Calculated properties

When Ag3TaS4 (P-43m) is calculated with r²SCAN+rVV10 and r²SCAN, the Raman shift Δν̃ of the most intense peak is 274 cm^-1, the percent of the area under the Raman spectrum due to the strongest band is 45, the Raman scattering efficiency of the most intense mode is 910 ×10⁻⁹ per cm per sr, the total Raman scattering efficiency S is 2000 ×10⁻⁹ per cm per sr and the isotropic average of the electronic dielectric tensor is 4.56.
We ran r2SCAN on silicon dioxide (P6322, No. 182) and found that its Raman shift Δν̃ of the most intense peak is 292 cm^-1, its percent of the area under the Raman spectrum due to the strongest band is 94, its Raman scattering efficiency of the most intense mode is 34 ×10⁻⁹ per cm per sr, its total Raman scattering efficiency S is 36 ×10⁻⁹ per cm per sr and its isotropic average of the electronic dielectric tensor is 2.09. In experiments on SiO2 (amorphous), the electronic permittivity is 2.25.
When Y(SeO3)F (P21/m) is calculated with r2SCAN, the Raman shift Δν̃ of the most intense peak is 866 cm^-1, the percent of the area under the Raman spectrum due to the strongest band is 40, the Raman scattering efficiency of the most intense mode is 140 ×10⁻⁹ per cm per sr, the total Raman scattering efficiency S is 360 ×10⁻⁹ per cm per sr and the isotropic average of the electronic dielectric tensor is 2.81.
When Tl3SbS3 (R3m, No. 160) is calculated with r²SCAN+rVV10 and r²SCAN, the Raman shift Δν̃ of the most intense peak is 322 cm^-1, the percent of the area under the Raman spectrum due to the strongest band is 37, the Raman scattering efficiency of the most intense mode is 5500 ×10⁻⁹ per cm per sr, the total Raman scattering efficiency S is 15000 ×10⁻⁹ per cm per sr and the isotropic average of the electronic dielectric tensor is 9.09.